Calculated properties

* lanthanum tin sulfide La6Sn3S2 [I4/mmm]: r²SCAN volume of the unit cell (22 atoms) 763.5 Å³
* titanium ruthenium nickel germanide Ti2RuNiGe2 [Pmn21]: GGA-PBEsol unit cell volume 171.2 Å³, number of formula units Z 2
* Ga2AlAsSb2 [Imm2]: r²SCAN volume of the conventional unit cell 322.5 Å³, number of formula units Z 2
* intermetallic TaWNi12Ga2 [I4/mmm]: MACE-MPA-0 (machine-learned potential) cell volume V 375.6 Å³, number of formula units Z 2, volume per atom 11.74 Å³
* ordered Cd0.25Zn0.75O [Pm]: MACE-MPA-0 (machine-learned potential) volume of the unit cell (8 atoms) 107.6 Å³
* barium rhodium boride Ba3Rh7B2 [R-3m]: r²SCAN unit-cell volume (hexagonal axes) 628.9 Å³, number of formula units Z 3, volume per atom 17.47 Å³
* V2WOs [Fm-3m]: r²SCAN unit cell volume (16 atoms) 222.7 Å³
* HfZrTaN3 [P3m1]: r2SCAN+SOC unit cell volume 136.8 Å³, number of formula units Z 2, volume per atom 11.40 Å³